Formula	Symmetry	Functional	Remark	Pugh's ratio B/G	Longitudinal wave velocity [km s⁻¹]	Transverse sound velocity [km s⁻¹]	Mean sound speed [km s⁻¹]	Debye characteristic temperature [K]	κ_min [W m-1 K-1]
orthorhombic CuMgSnS4	Imma	r²SCAN	-	2.74	5.23	2.59	2.91	320	0.79
orthorhombic Ca2CuSb2	Cmc2_1	r²SCAN+rVV10	metallic, and in good metals electrons carry most of the heat	2.14	3.66	1.96	2.19	219	0.47
Ba4Gd2Cd3S10	Cmc21	r²SCAN+rVV10	-	2.11	4.08	2.20	2.46	246	0.53
trigonal MgCoMnF6	P-31c	r²SCAN+U	-	2.43	6.12	3.16	3.53	462	1.3
ZrTiAs2	P-3m1	r²SCAN	metallic, and in good metals electrons carry most of the heat	1.70	5.94	3.41	3.78	423	1.0
tetragonal SrIrGe	P4/nmm	r²SCAN+rVV10	metallic, and in good metals electrons carry most of the heat	1.14	3.17	2.02	2.22	229	0.48
orthorhombic LaMg10Pd2	Fmmm	r²SCAN	metallic, and in good metals electrons carry most of the heat	2.05	4.83	2.63	2.93	312	0.72
monoclinic V2O(BO3)	P2_1/c	r²SCAN+U	metallic, and in good metals electrons carry most of the heat	2.62	7.76	3.90	4.38	610	1.9
orthorhombic CuMoTeO6	P2_12_12	r²SCAN+rVV10	-	1.87	4.53	2.53	2.82	359	0.98
Y3Au2Al4	C2/m	r²SCAN	metallic, and in good metals electrons carry most of the heat	1.55	4.96	2.92	3.23	348	0.78
orthorhombic Sc6Pd5Cu	Immm	r²SCAN	metallic, and in good metals electrons carry most of the heat	2.99	5.00	2.40	2.70	308	0.80
orthorhombic (H3O)CdCl3	Pnma	r²SCAN+rVV10	-	2.25	2.88	1.52	1.70	199	0.51
Ca7H12Cl2	P-6	r²SCAN	-	1.32	6.70	4.11	4.54	574	1.5
Ca2AuSi3	Fmmm	r²SCAN	metallic, and in good metals electrons carry most of the heat	1.40	5.63	3.40	3.76	404	0.90
ZrNiRhCu	Pmmm	r²SCAN	metallic, and in good metals electrons carry most of the heat	2.32	5.59	2.92	3.27	404	1.1
tetragonal MgRh4Si6	I-42m	r²SCAN	metallic, and in good metals electrons carry most of the heat	2.10	6.84	3.69	4.12	490	1.3
tetragonal BaZn2SbAs	P4/nmm	r²SCAN	metallic, and in good metals electrons carry most of the heat	2.24	3.68	1.95	2.18	223	0.50
monoclinic Ca2BiInO6	P2_1/c	r²SCAN	-	2.08	6.03	3.27	3.65	459	1.3
Ba3Al2P4	Pnma	r²SCAN+rVV10	-	1.74	4.56	2.60	2.89	287	0.60
CaNi3PdB	P6/mmm	r²SCAN	metallic, and in good metals electrons carry most of the heat	2.31	5.70	2.99	3.34	423	1.2
monoclinic Ta4RhPt3	C2/m	r²SCAN	metallic, and in good metals electrons carry most of the heat	2.21	4.81	2.56	2.86	338	0.87
orthorhombic Cu6AlSn	Pmm2	r²SCAN	metallic, and in good metals electrons carry most of the heat	2.64	4.97	2.49	2.80	353	1.0
rhombohedral SmZnPO	R-3m	r²SCAN	-	1.80	5.43	3.07	3.41	394	0.97
monoclinic Eu5Pd2	C2/c	r²SCAN	metallic, and in good metals electrons carry most of the heat	2.22	2.54	1.35	1.51	142	0.29